Calculated properties

When mobile electrons in InSbSe3 [Cmc21, #36] is calculated with r2SCAN + spin-orbit coupling (remark: The undoped crystal's own electrons and holes change the coefficient by 10 μV/K or more up to 10¹⁸ per cm³ at 600 K and up to 10¹⁹ at 900 K, and the second set's often at heavier doping and lower temperature too. Those values hang on the gap, and on giving electrons and holes the same relaxation time. r2SCAN usually makes a gap too narrow. HSE06 gives these bands a gap of 0.58 eV), the peak thermoelectric power factor per relaxation time at 300 K for a thermopower magnitude of 100 μV/K or more is 3.1 ×10¹⁰ W/(m K² s) and the peak thermoelectric power factor per relaxation time at 600 K for a thermopower magnitude of 100 μV/K or more is 13 ×10¹⁰ W/(m K² s).
When p-type conduction in BPSe4 [I-4, #82] is calculated with HSE06 + spin-orbit coupling, the peak thermoelectric power factor per relaxation time at 300 K for a thermopower magnitude of 100 μV/K or more is 2.9 ×10¹⁰ W/(m K² s) and the peak thermoelectric power factor per relaxation time at 600 K for a thermopower magnitude of 100 μV/K or more is 19 ×10¹⁰ W/(m K² s).
When mobile electrons in SrGa4O7 [C2/c, #15] is calculated with r2SCAN + spin-orbit coupling, the largest ratio of power factor to scattering time at 300 K is 2.5 ×10¹⁰ W/(m K² s), the largest ratio of power factor to scattering time at 600 K is 7.0 ×10¹⁰ W/(m K² s) and the largest ratio of power factor to scattering time at 900 K is 13 ×10¹⁰ W/(m K² s).
We ran r2SCAN + spin-orbit coupling on mobile electrons in Ag2MgSiS4 [I-4, #82] and found that its largest ratio of power factor to scattering time at 300 K is 2.0 ×10¹⁰ W/(m K² s), its largest ratio of power factor to scattering time at 600 K is 5.6 ×10¹⁰ W/(m K² s) and its largest ratio of power factor to scattering time at 900 K is 9.9 ×10¹⁰ W/(m K² s).
When p-type conduction in Sc4Ti3O12 [P1, #1] is calculated with HSE06 + spin-orbit coupling, the largest ratio of power factor to scattering time at 300 K is 18 ×10¹⁰ W/(m K² s), the largest ratio of power factor to scattering time at 600 K is 22 ×10¹⁰ W/(m K² s) and the largest ratio of power factor to scattering time at 900 K is 22 ×10¹⁰ W/(m K² s).
We ran HSE06 + spin-orbit coupling on holes in BaYAgTe3 [Cmcm] and found that its peak thermoelectric power factor per relaxation time at 300 K for a thermopower magnitude of 100 μV/K or more is 2.7 ×10¹⁰ W/(m K² s).
We ran r2SCAN + spin-orbit coupling on p-type conduction in RbErO2 [R-3m, #166] and found that its largest ratio of power factor to scattering time at 300 K is 34 ×10¹⁰ W/(m K² s), its largest ratio of power factor to scattering time at 600 K is 53 ×10¹⁰ W/(m K² s) and its largest ratio of power factor to scattering time at 900 K is 60 ×10¹⁰ W/(m K² s).
We ran r2SCAN + spin-orbit coupling on mobile electrons in LaInGeS4 [P21, #4] and found that its largest ratio of power factor to scattering time at 300 K is 10 ×10¹⁰ W/(m K² s), its largest ratio of power factor to scattering time at 600 K is 18 ×10¹⁰ W/(m K² s) and its largest ratio of power factor to scattering time at 900 K is 22 ×10¹⁰ W/(m K² s).
When mobile electrons in Hf2Pd2InBi [I-42d, #122] is calculated with HSE06 + spin-orbit coupling, the largest ratio of power factor to scattering time at 300 K is 12 ×10¹⁰ W/(m K² s), the largest ratio of power factor to scattering time at 600 K is 31 ×10¹⁰ W/(m K² s) and the largest ratio of power factor to scattering time at 900 K is 53 ×10¹⁰ W/(m K² s).
When electrons in Cu2ZnSnSe3S [Cm] is calculated with r2SCAN + spin-orbit coupling (remark: The undoped crystal's own electrons and holes change the coefficient by 10 μV/K or more up to 10¹⁸ per cm³ at 300 K, up to 10¹⁹ at 600 K and up to 10¹⁹ at 900 K, and the second set's often at heavier doping and lower temperature too. Those values hang on the gap, and on giving electrons and holes the same relaxation time. r2SCAN usually makes a gap too narrow. HSE06 gives these bands a gap of 0.68 eV), the peak thermoelectric power factor per relaxation time at 600 K for a thermopower magnitude of 100 μV/K or more is 12 ×10¹⁰ W/(m K² s).
When holes in AsSeS [C2/m] is calculated with HSE06 + spin-orbit coupling, the largest ratio of power factor to scattering time at 300 K is 33 ×10¹⁰ W/(m K² s), the largest ratio of power factor to scattering time at 600 K is 80 ×10¹⁰ W/(m K² s) and the largest ratio of power factor to scattering time at 900 K is 110 ×10¹⁰ W/(m K² s).
When electrons in Na6Ge2S7 [C2/c] is calculated with r2SCAN + spin-orbit coupling, the largest ratio of power factor to scattering time at 300 K is 2.4 ×10¹⁰ W/(m K² s) and the largest ratio of power factor to scattering time at 600 K is 4.5 ×10¹⁰ W/(m K² s).
We ran r2SCAN + spin-orbit coupling on holes in rhombohedral LaGaO3 [R-3c] and found that its largest ratio of power factor to scattering time at 300 K is 48 ×10¹⁰ W/(m K² s), its largest ratio of power factor to scattering time at 600 K is 77 ×10¹⁰ W/(m K² s) and its largest ratio of power factor to scattering time at 900 K is 90 ×10¹⁰ W/(m K² s).
We ran r2SCAN + spin-orbit coupling on p-type conduction in Cu2CdSnTe2S2 [Fmm2, #42] (remark: The undoped crystal's own electrons and holes change the coefficient by 10 μV/K or more up to 10¹⁹ per cm³ at 300 K, up to 10²⁰ at 600 K and up to 10²⁰ at 900 K, and the second set's often at heavier doping and lower temperature too. Those values, of which some even have their sign reversed, hang on the gap, and on giving electrons and holes the same relaxation time. r2SCAN usually makes a gap too narrow. HSE06 gives these bands a gap of 0.53 eV) and found that its peak thermoelectric power factor per relaxation time at 300 K for a thermopower magnitude of 100 μV/K or more is 6.7 ×10¹⁰ W/(m K² s).
When electrons in CuGa5S8 [P-42m] is calculated with HSE06 + spin-orbit coupling, the peak thermoelectric power factor per relaxation time at 300 K for a thermopower magnitude of 100 μV/K or more is 2.0 ×10¹⁰ W/(m K² s), the peak thermoelectric power factor per relaxation time at 600 K for a thermopower magnitude of 100 μV/K or more is 13 ×10¹⁰ W/(m K² s) and the peak thermoelectric power factor per relaxation time at 900 K for a thermopower magnitude of 100 μV/K or more is 31 ×10¹⁰ W/(m K² s).
When holes in CuAuS4 [P2/c] is calculated with HSE06 + spin-orbit coupling, the largest ratio of power factor to scattering time at 300 K is 7.5 ×10¹⁰ W/(m K² s), the largest ratio of power factor to scattering time at 600 K is 27 ×10¹⁰ W/(m K² s) and the largest ratio of power factor to scattering time at 900 K is 49 ×10¹⁰ W/(m K² s).